Crystal  Space group  Case  Functional  Remark  Result
HfBe2  P63/mmc  -  r2SCAN+rVV10  -  cell volume per atom 13 Å³/atom
Al4 Ga5 Rb3  I-4m2  -  r2SCAN with independent particles and r2SCAN's gap  -  electronic contribution to the relative permittivity at the independent-particle level 33.53; polarization anisotropy of the absorption onset 0.19 eV
Cs1 Se3 Te1  P2_1/c  -  HSE06  -  theoretical bandgap 1.3 eV
ε-FeSi  P213  -  GGA-PBE  -  cell volume per atom 11 Å³/atom
SnSe, doped with 10^18 cm⁻³ Na, grown at 340 °C with anion share 1  -  -  HSE (33% exact exchange) defect energies in mass action  in holes, at the solubility limit  log10 of the maximum achievable doping in cm⁻³ 18.98
As1 Ga1  -  -  HSE06 with spin-orbit coupling  -  direct–fundamental bandgap difference ΔEg in HSE06 with SOC 0.00 eV
ordered Mg0.25Cd0.75O  P3m1  -  PW91  -  theoretical bandgap 0.2 eV
ordered GaSe0.5S0.5  Pnma  -  r2SCAN+D4  -  electron density-of-states effective mass 0.64 m0; smallest vertical gap to the next band up among states near the conduction band edge 0.00 eV; minimum directional electron effective mass 0.28 m0; heaviest principal electron mass 0.91 m0; splitting between the lowest and next conduction bands at the conduction band minimum 0.16 eV; hole density-of-states effective mass 1.01 m0
Mn1 Ni1 P1  Pnma  -  r²SCAN  -  theoretical bandgap 0.0 eV
CsCl-type YZn  -  +3% uniaxial strain along [001]  MACE-MPA-0 (machine-learned potential)  -  lowest Γ-point phonon frequency excluding acoustic modes (imaginary reported as negative) 126.9 cm-1
Be1 Cl1 H1 S1  Cc  -  r²SCAN  -  magnetic moment 0.0 Bohr magnetons per atom
H1 O3 Rb1 S1  R3m  -  rev-vdW-DF2  -  magnetic moment 0.0 Bohr magnetons per atom